Calculated properties

Compound	Symmetry	Theory	Result
LaAg10Al2	Fmmm	r2SCAN	unscreened Drude ħω_p 4.44 eV; lowest bare plasma energy over all polarisations 3.91 eV; lowest plasmon frequency 8.17 eV; Q_LSP (−ε′/ε″) at 633 nm 1.1; total solar absorptance of an opaque surface 26 %; daylight transmission at 10 nm thickness 32 %
Ba2RhPtIn6	Immm	r2SCAN	unscreened Drude ħω_p 2.50 eV; lowest plasmon frequency 10.72 eV; Q_LSP (−ε′/ε″) at 633 nm 0.03; total solar absorptance of an opaque surface 43 %; daylight transmission at 10 nm thickness 20 %; spectral width of the hyperbolic regime 0.00 eV
CaScHfPt2	I-4m2	r2SCAN	unscreened Drude ħω_p 3.24 eV; lowest bare plasma energy over all polarisations 3.16 eV; lowest plasmon frequency 12.31 eV; total solar absorptance of an opaque surface 51 %; daylight transmission at 10 nm thickness 35 %; spectral width of the hyperbolic regime 0.00 eV
Ta5Se2	I4/mmm	r²SCAN+rVV10	unscreened Drude ħω_p 3.73 eV; lowest bare plasma energy over all polarisations 2.18 eV; lowest plasmon frequency 22.26 eV; total solar absorptance of an opaque surface 47 %; daylight transmission at 10 nm thickness 27 %; spectral width of the hyperbolic regime 0.00 eV
Ti4Mo3Cu	Pmmm	r2SCAN	unscreened Drude ħω_p 5.00 eV; lowest bare plasma energy over all polarisations 3.65 eV; lowest plasmon frequency 11.74 eV; Q_LSP (−ε′/ε″) at 633 nm 0.13; total solar absorptance of an opaque surface 34 %; daylight transmission at 10 nm thickness 18 %
Rh3Zn2Ge2	R-3m	r2SCAN	unscreened Drude ħω_p 5.45 eV; lowest bare plasma energy over all polarisations 4.14 eV; lowest plasmon frequency 19.06 eV; Q_LSP (−ε′/ε″) at 633 nm 0.12; total solar absorptance of an opaque surface 42 %; daylight transmission at 10 nm thickness 28 %
Sc4Ni2RuIn	R-3m	r2SCAN	unscreened Drude ħω_p 3.73 eV; lowest bare plasma energy over all polarisations 3.56 eV; lowest plasmon frequency 13.15 eV; total solar absorptance of an opaque surface 45 %; daylight transmission at 10 nm thickness 31 %; spectral width of the hyperbolic regime 0.00 eV
LaRhZn	P-62m	r2SCAN	unscreened Drude ħω_p 3.53 eV; lowest bare plasma energy over all polarisations 3.42 eV; lowest plasmon frequency 11.39 eV; Q_LSP (−ε′/ε″) at 633 nm 0.01; total solar absorptance of an opaque surface 39 %; daylight transmission at 10 nm thickness 21 %
ZrNi2Ga2	P4/nmm	r2SCAN	unscreened Drude ħω_p 4.04 eV; lowest bare plasma energy over all polarisations 2.61 eV; lowest plasmon frequency 16.39 eV; Q_LSP (−ε′/ε″) at 633 nm 0.13; total solar absorptance of an opaque surface 42 %; daylight transmission at 10 nm thickness 32 %
RhTiTe4	C2/m	r²SCAN+rVV10	unscreened Drude ħω_p 2.75 eV; lowest bare plasma energy over all polarisations 1.06 eV; lowest plasmon frequency 17.88 eV; total solar absorptance of an opaque surface 55 %; daylight transmission at 10 nm thickness 31 %; spectral width of the hyperbolic regime 0.24 eV
Ca2Zn5Sn	Cmcm	r2SCAN	unscreened Drude ħω_p 3.89 eV; lowest bare plasma energy over all polarisations 3.38 eV; lowest plasmon frequency 12.10 eV; Q_LSP (−ε′/ε″) at 633 nm 0.22; total solar absorptance of an opaque surface 36 %; daylight transmission at 10 nm thickness 25 %
SrCaNi2P2	P-3m1	r2SCAN	unscreened Drude ħω_p 4.55 eV; lowest bare plasma energy over all polarisations 0.77 eV; lowest plasmon frequency 3.01 eV; transparency window width above the plasmon energy 0.00 eV; Q_LSP (−ε′/ε″) at 633 nm 0.17; total solar absorptance of an opaque surface 46 %
MnRuRhAl	F-43m	r2SCAN	unscreened Drude ħω_p 3.65 eV; lowest plasmon frequency 19.57 eV; total solar absorptance of an opaque surface 43 %; daylight transmission at 10 nm thickness 21 %; average imaginary part of the interband relative permittivity (800–2500 nm) 32
PuGa4	Imma	r2SCAN	unscreened Drude ħω_p 2.26 eV; lowest bare plasma energy over all polarisations 1.83 eV; lowest plasmon frequency 14.12 eV; Q_LSP (−ε′/ε″) at 633 nm 0.22; total solar absorptance of an opaque surface 32 %; daylight transmission at 10 nm thickness 12 %
Pd5Bi4	I4/m	r2SCAN	unscreened Drude ħω_p 3.78 eV; lowest bare plasma energy over all polarisations 3.55 eV; lowest plasmon frequency 10.99 eV; Q_LSP (−ε′/ε″) at 633 nm 0.43; total solar absorptance of an opaque surface 34 %; daylight transmission at 10 nm thickness 25 %
Sc2Zn3Al3	Amm2	r2SCAN	unscreened Drude ħω_p 4.52 eV; lowest bare plasma energy over all polarisations 4.19 eV; lowest plasmon frequency 14.57 eV; Q_LSP (−ε′/ε″) at 633 nm 0.19; total solar absorptance of an opaque surface 37 %; daylight transmission at 10 nm thickness 21 %
Zr3Ni2Si3	Cmcm	r2SCAN	unscreened Drude ħω_p 3.15 eV; lowest bare plasma energy over all polarisations 2.53 eV; lowest plasmon frequency 18.29 eV; total solar absorptance of an opaque surface 49 %; daylight transmission at 10 nm thickness 25 %; spectral width of the hyperbolic regime 0.00 eV
Ba2RhPd3As4	P-4m2	r2SCAN	unscreened Drude ħω_p 4.16 eV; lowest bare plasma energy over all polarisations 1.18 eV; lowest plasmon frequency 12.77 eV; Q_LSP (−ε′/ε″) at 633 nm 0.38; total solar absorptance of an opaque surface 45 %; daylight transmission at 10 nm thickness 48 %
Sr2CaN	Immm	r²SCAN+rVV10	unscreened Drude ħω_p 2.63 eV; lowest bare plasma energy over all polarisations 2.46 eV; lowest plasmon frequency 8.40 eV; total solar absorptance of an opaque surface 67 %; daylight transmission at 10 nm thickness 66 %; spectral width of the hyperbolic regime 0.00 eV
Sr2Pt6GaB	R-3m	r2SCAN	unscreened Drude ħω_p 3.61 eV; lowest bare plasma energy over all polarisations 2.94 eV; lowest plasmon frequency 12.28 eV; Q_LSP (−ε′/ε″) at 633 nm 0.12; total solar absorptance of an opaque surface 44 %; daylight transmission at 10 nm thickness 23 %
MgRuB2	Pnma	r2SCAN	unscreened Drude ħω_p 2.45 eV; lowest bare plasma energy over all polarisations 1.55 eV; lowest plasmon frequency 20.98 eV; total solar absorptance of an opaque surface 45 %; daylight transmission at 10 nm thickness 26 %; spectral width of the hyperbolic regime 0.00 eV
Ca2Au3Al4Sn	P-4m2	r2SCAN	unscreened Drude ħω_p 5.34 eV; lowest bare plasma energy over all polarisations 4.18 eV; lowest plasmon frequency 13.10 eV; Q_LSP (−ε′/ε″) at 633 nm 0.13; total solar absorptance of an opaque surface 36 %; daylight transmission at 10 nm thickness 27 %
BaSr2Pt2	P4/mbm	r2SCAN	unscreened Drude ħω_p 2.00 eV; lowest bare plasma energy over all polarisations 1.78 eV; lowest plasmon frequency 6.47 eV; total solar absorptance of an opaque surface 51 %; daylight transmission at 10 nm thickness 30 %; spectral width of the hyperbolic regime 0.00 eV
Ta2Pd	Fmmm	r2SCAN	unscreened Drude ħω_p 5.78 eV; lowest bare plasma energy over all polarisations 5.02 eV; lowest plasmon frequency 15.69 eV; Q_LSP (−ε′/ε″) at 633 nm 0.12; total solar absorptance of an opaque surface 36 %; daylight transmission at 10 nm thickness 17 %
Sc3Pd3Ge2Si	P-62m	r2SCAN	unscreened Drude ħω_p 3.76 eV; lowest bare plasma energy over all polarisations 3.05 eV; lowest plasmon frequency 16.19 eV; total solar absorptance of an opaque surface 50 %; daylight transmission at 10 nm thickness 32 %; spectral width of the hyperbolic regime 0.00 eV
CaCu3Zn2	P6/mmm	r2SCAN	unscreened Drude ħω_p 7.00 eV; lowest bare plasma energy over all polarisations 5.97 eV; lowest plasmon frequency 11.67 eV; Q_LSP (−ε′/ε″) at 633 nm 2.4; total solar absorptance of an opaque surface 22 %; daylight transmission at 10 nm thickness 48 %
Sc4InGeN2	P-6m2	r2SCAN	unscreened Drude ħω_p 3.97 eV; lowest bare plasma energy over all polarisations 1.16 eV; lowest plasmon frequency 13.36 eV; Q_LSP (−ε′/ε″) at 633 nm 0.11; total solar absorptance of an opaque surface 45 %
Rh2TiIn	P4/mmm	r2SCAN	unscreened Drude ħω_p 4.21 eV; lowest bare plasma energy over all polarisations 2.94 eV; lowest plasmon frequency 12.48 eV; total solar absorptance of an opaque surface 48 %; daylight transmission at 10 nm thickness 20 %; spectral width of the hyperbolic regime 0.00 eV
La4ScAg5	P4/mmm	r2SCAN	unscreened Drude ħω_p 4.38 eV; lowest bare plasma energy over all polarisations 3.39 eV; lowest plasmon frequency 10.76 eV; Q_LSP (−ε′/ε″) at 633 nm 0.37; total solar absorptance of an opaque surface 40 %; daylight transmission at 10 nm thickness 36 %
Mg6Au5Sn	Immm	r2SCAN	unscreened Drude ħω_p 6.82 eV; lowest bare plasma energy over all polarisations 6.58 eV; lowest plasmon frequency 9.31 eV; Q_LSP (−ε′/ε″) at 633 nm 2.4; total solar absorptance of an opaque surface 13 %; daylight transmission at 10 nm thickness 24 %
Y2InSe	R-3m	r²SCAN+rVV10	unscreened Drude ħω_p 3.69 eV; lowest bare plasma energy over all polarisations 3.48 eV; lowest plasmon frequency 12.80 eV; Q_LSP (−ε′/ε″) at 633 nm 0.22; total solar absorptance of an opaque surface 49 %; daylight transmission at 10 nm thickness 37 %
ZrCuSi	P4/nmm	r2SCAN	unscreened Drude ħω_p 4.71 eV; lowest bare plasma energy over all polarisations 4.51 eV; lowest plasmon frequency 17.86 eV; total solar absorptance of an opaque surface 49 %; daylight transmission at 10 nm thickness 25 %; spectral width of the hyperbolic regime 0.00 eV